Y3FeCo6Ni2 (R-3m); r2SCAN; theoretical density: 7.52 g/cm^3
Hf0.94Si0.06ON0.667 glass; r²SCAN+rVV10 (remark: a learned potential made the glass); density (d): 9.635 g/cm^3; elastic modulus: 158.807 GPa; mean number of nearest neighbours around a cation: 5.872; average bond distance: 2.113 angstrom; energy of formation: -2.835 eV per atom
LuMnMoO4 (Imma); r²SCAN+U; theoretical density: 7.03 g/cm^3
glassy Cu73W14Ta13; r2SCAN (remark: a learned potential made the glass); density (d): 11.960 g/cm^3; mean coordination number (MCN): 12.293; average bond distance: 2.649 angstrom; energy of formation: 0.206 eV per atom
Ba4SrGaAl5 (P-6m2); r2SCAN; theoretical density: 4.05 g/cm^3
Li2BaSiTe4 (I-42m); r2SCAN; theoretical density: 4.49 g/cm^3; E_hull (compound itself excluded from the hull): -25 meV per atom; cohesive energy (E_coh): 3.43 eV per atom
glassy Fe71Cr10B19; r2SCAN (remark: a learned potential made the glass); density (d): 7.245 g/cm^3; mean coordination number (MCN): 12.26; average bond distance: 2.487 angstrom; energy of formation: 0.085 eV per atom
NaZnAl2N3 (Pbam); r2SCAN; theoretical density: 3.83 g/cm^3; E_hull (compound itself excluded from the hull): 50 meV per atom; cohesive energy (E_coh): 4.38 eV per atom
(ZrO2)0.637(TiO2)0.246(Bi2O3)0.117 glass; r²SCAN+rVV10 (remark: a learned potential made the glass); density (d): 6.090 g/cm^3; elastic modulus: 117.926 GPa; mean number of nearest neighbours around a cation: 6.181; average bond distance: 2.132 angstrom; energy of formation: -3.167 eV per atom
MgCrO4 (P-1); r2SCAN; theoretical density: 3.23 g/cm^3; cohesive energy (E_coh): 5.02 eV per atom
PdSn2 (F-43m); r2SCAN; theoretical density: 8.44 g/cm^3; E_hull (compound itself excluded from the hull): 57 meV per atom; cohesive energy (E_coh): 3.82 eV per atom; Fermi-level density of states: 0.29 per eV per atom
ZrIr (P4/mmm); r2SCAN; theoretical density: 13.30 g/cm^3; average nearest-neighbor distance: 2.861 angstrom; a-axis length: 3.110 angstrom; unit-cell parameter c: 3.659 angstrom; mean bond length between the Zr site and its 12 nearest neighbours: 2.944 angstrom